Computed values

With r2SCAN with HSE06 band edges, we obtain for a lithium-on-mercury substitution (Li(Hg)) in AgHg2BS4 (Pmn21, no. 31) (growth conditions most conducive to defect formation) a ΔE_f(q = +1) with the Fermi energy at the VBM of 0.19 eV and a ΔE_f(q = -1) with the Fermi energy at the VBM of 0.93 eV.

With r2SCAN+U, we obtain for Ba2LaFe3O8 (P4/mmm) a m_h (∥ ab) of 0.48 m_0.

Calculations on Pd3Te2 (R32) with PBEsol+SOC yield an intrinsic resistivity at 300 K of 16.0 μΩ-cm.

With r2SCAN with HSE06 band edges, we obtain for In on Cd's site in Cd2SnSiP4 (I-4) (site 2a at 0 0 0) a transition level ε(+1/0) measured from the VBM of 1.94 eV and a transition level ε(+1/0) measured down from the CBM of 0.01 eV.

With r2SCAN meta-GGA, we obtain for ScPt6Ga (P4/mmm, no. 123) a small-sphere absorption in water over the 400–700 nm range of 9.2 μm²/μm³ and a small-sphere absorption in water over the 700–1350 nm range of 4.1 μm²/μm³.

Calculations on perovskite KNiF3 (T/K = 300) with r2SCAN+U yield a phonon frequency below which 50% of the heat is carried of 101 cm⁻¹ and a phonon frequency below which 90% of the heat is carried of 253 cm⁻¹.

Calculations on SrSn3 (P4mm, no. 99) with r2SCAN meta-GGA yield a tin 5s occupation number per atom of 1.7, a mean energy of the filled tin 5s states measured from the Fermi level of -7.01 eV, a tin 5p occupation number per atom of 2.7 and a mean energy of the filled tin 5p states measured from the Fermi level of -2.74 eV.

Calculations on ZrRuCoGe (F-43m, no. 216) with HSE06 hybrid DFT yield a total magnetic moment per atom of 0.25 μB/atom.

With r2SCAN meta-GGA, we obtain for FeCo4Pt3 (Immm, no. 71) a relative change in magnetic moment per unit volumetric strain, (dM/M)/(dV/V) of 0.35 and a bulk modulus (K) of 222 GPa.

Calculations on Y2Ni2Al3 (C2/m, no. 12) with r2SCAN meta-GGA yield a bulk modulus K of 98 GPa.

With r2SCAN meta-GGA, we obtain for Ca4AgAu5 (P4/mmm) a density of states at the Fermi level of 0.46 per eV per atom.

Calculations on HfGa3Al2 (Cmmm) with r2SCAN meta-GGA yield a CIE 1976 lightness of 84, an a* of 2, a CIELAB b* (+ yellow, − blue) of -3 and a CIELAB chroma C* of 3.

Calculations on K2Y2TiS6 (C2/m, no. 12) with r2SCAN+rVV10 yield a mean atomic volume of 25.6 Å3/atom.

With PBEsol+SOC, we obtain for Sc3Ru2Co (P4/mmm, no. 123) a density of states N(E) averaged over approximately E_F ± 0.4 eV of 0.828 states/eV per atom.

With r2SCAN meta-GGA, we obtain for Ta5Ga3 (I4/mcm) a C11 of 372 GPa, a C12 of 100 GPa, a C13 of 136 GPa, a C33 of 303 GPa, a C44 of 107 GPa and a C66 of 114 GPa.

With r2SCAN+rVV10, we obtain for La2OSe2 (Pnma, no. 62) an average self-force constant of La of 140 N/m, an average self-force constant of O of 113 N/m and an average self-force constant of Se of 87 N/m.